r2SCAN run on Ca6RuO8 (Fm-3m) finished: isochoric heat capacity (50 K) = 27 J/(mol K), isochoric heat capacity (100 K) = 111 J/(mol K), isochoric heat capacity (200 K) = 246 J/(mol K), isochoric heat capacity (298 K) = 304 J/(mol K), isochoric heat capacity (600 K) = 354 J/(mol K), isochoric heat capacity (1000 K) = 368 J/(mol K)
r2SCAN run on orthorhombic NaCN2H (Pbcm, No. 57) finished: isochoric heat capacity (50 K) = 16.0 J/(mol K), isochoric heat capacity (100 K) = 42.0 J/(mol K), isochoric heat capacity (200 K) = 66.5 J/(mol K), isochoric heat capacity (298 K) = 78.5 J/(mol K), isochoric heat capacity (600 K) = 97.0 J/(mol K), isochoric heat capacity (1000 K) = 108.0 J/(mol K)
r2SCAN+rVV10 run on Cs5Nb2S4Cl9 (Immm) finished: isochoric heat capacity (50 K) = 192 J/(mol K), isochoric heat capacity (100 K) = 330 J/(mol K), isochoric heat capacity (200 K) = 432 J/(mol K), isochoric heat capacity (298 K) = 464 J/(mol K), isochoric heat capacity (600 K) = 490 J/(mol K), isochoric heat capacity (1000 K) = 496 J/(mol K)
r2SCAN run on tetragonal Bi2CuO4 (I4cm, No. 108) finished: isochoric heat capacity (50 K) = 36.4 J/(mol K), isochoric heat capacity (100 K) = 70.7 J/(mol K), isochoric heat capacity (200 K) = 118.3 J/(mol K), isochoric heat capacity (298 K) = 142.8 J/(mol K), isochoric heat capacity (600 K) = 165.2 J/(mol K), isochoric heat capacity (1000 K) = 170.8 J/(mol K)
r2SCAN run on monoclinic LiYP4O12 (C2/c, No. 15) finished: isochoric heat capacity (50 K) = 38 J/(mol K), isochoric heat capacity (100 K) = 106 J/(mol K), isochoric heat capacity (200 K) = 212 J/(mol K), isochoric heat capacity (298 K) = 279 J/(mol K), isochoric heat capacity (600 K) = 380 J/(mol K), isochoric heat capacity (1000 K) = 419 J/(mol K)
r2SCAN run on tetragonal Sr2Ti2As2OF2 (I4/mmm, No. 139) finished: isochoric heat capacity (50 K) = 46.8 J/(mol K), isochoric heat capacity (100 K) = 118.8 J/(mol K), isochoric heat capacity (200 K) = 180.9 J/(mol K), isochoric heat capacity (298 K) = 201.6 J/(mol K), isochoric heat capacity (600 K) = 217.8 J/(mol K), isochoric heat capacity (1000 K) = 222.3 J/(mol K)
r2SCAN+rVV10 run on Ba2YInTe5 (Cmc21) finished: isochoric heat capacity (50 K) = 127.8 J/(mol K), isochoric heat capacity (100 K) = 189.0 J/(mol K), isochoric heat capacity (200 K) = 214.2 J/(mol K), isochoric heat capacity (298 K) = 219.6 J/(mol K), isochoric heat capacity (600 K) = 223.2 J/(mol K), isochoric heat capacity (1000 K) = 224.1 J/(mol K)
r2SCAN run on monoclinic LiYO2 (P21/c) finished: isochoric heat capacity (50 K) = 8.4 J/(mol K), isochoric heat capacity (100 K) = 28.4 J/(mol K), isochoric heat capacity (200 K) = 61.6 J/(mol K), isochoric heat capacity (298 K) = 78.0 J/(mol K), isochoric heat capacity (600 K) = 93.2 J/(mol K), isochoric heat capacity (1000 K) = 97.2 J/(mol K)
r2SCAN+rVV10 run on monoclinic RhBr3 (C2/m, No. 12) finished: isochoric heat capacity (50 K) = 34.0 J/(mol K), isochoric heat capacity (100 K) = 66.8 J/(mol K), isochoric heat capacity (200 K) = 88.8 J/(mol K), isochoric heat capacity (298 K) = 94.4 J/(mol K), isochoric heat capacity (600 K) = 98.4 J/(mol K), isochoric heat capacity (1000 K) = 99.2 J/(mol K)
r2SCAN run on rhombohedral YSiO (R-3m, No. 166) finished: isochoric heat capacity (50 K) = 8.4 J/(mol K), isochoric heat capacity (100 K) = 27.0 J/(mol K), isochoric heat capacity (200 K) = 51.9 J/(mol K), isochoric heat capacity (298 K) = 62.4 J/(mol K), isochoric heat capacity (600 K) = 71.4 J/(mol K), isochoric heat capacity (1000 K) = 73.5 J/(mol K)
r2SCAN run on Ni2VAl (Fm-3m) finished: isochoric heat capacity (50 K) = 26.0 J/(mol K), isochoric heat capacity (100 K) = 56.0 J/(mol K), isochoric heat capacity (200 K) = 82.8 J/(mol K), isochoric heat capacity (298 K) = 91.2 J/(mol K), isochoric heat capacity (600 K) = 97.6 J/(mol K), isochoric heat capacity (1000 K) = 98.8 J/(mol K)
r2SCAN+U run on orthorhombic LiFeO2 (Pna21, No. 33) finished: isochoric heat capacity (50 K) = 7.6 J/(mol K), isochoric heat capacity (100 K) = 24.4 J/(mol K), isochoric heat capacity (200 K) = 55.6 J/(mol K), isochoric heat capacity (298 K) = 73.6 J/(mol K), isochoric heat capacity (600 K) = 91.6 J/(mol K), isochoric heat capacity (1000 K) = 96.8 J/(mol K); vs measured: LiFeO2 (phase not stated): heat capacity = 19.81 cal/(mol K) (298.15 K)
r2SCAN run on rhombohedral SrZr4(PO4)6 (R-3, No. 148) finished: isochoric heat capacity (50 K) = 105 J/(mol K), isochoric heat capacity (100 K) = 248 J/(mol K), isochoric heat capacity (200 K) = 452 J/(mol K), isochoric heat capacity (298 K) = 574 J/(mol K), isochoric heat capacity (600 K) = 752 J/(mol K), isochoric heat capacity (1000 K) = 822 J/(mol K)
r2SCAN+U run on cubic Ba2FeUO6 (Fm-3m, No. 225) finished: isochoric heat capacity (50 K) = 50 J/(mol K), isochoric heat capacity (100 K) = 113 J/(mol K), isochoric heat capacity (200 K) = 183 J/(mol K), isochoric heat capacity (298 K) = 212 J/(mol K), isochoric heat capacity (600 K) = 238 J/(mol K), isochoric heat capacity (1000 K) = 245 J/(mol K)
r2SCAN+U run on hexagonal Fe3(BO3)F3 (P63/m, No. 176) finished: isochoric heat capacity (50 K) = 27 J/(mol K), isochoric heat capacity (100 K) = 83 J/(mol K), isochoric heat capacity (200 K) = 155 J/(mol K), isochoric heat capacity (298 K) = 188 J/(mol K), isochoric heat capacity (600 K) = 227 J/(mol K), isochoric heat capacity (1000 K) = 240 J/(mol K)
r2SCAN+rVV10 run on rhombohedral TlSmTe2 (R-3m, No. 166) finished: isochoric heat capacity (50 K) = 64.0 J/(mol K), isochoric heat capacity (100 K) = 88.0 J/(mol K), isochoric heat capacity (200 K) = 96.4 J/(mol K), isochoric heat capacity (298 K) = 98.4 J/(mol K), isochoric heat capacity (600 K) = 99.6 J/(mol K), isochoric heat capacity (1000 K) = 99.6 J/(mol K)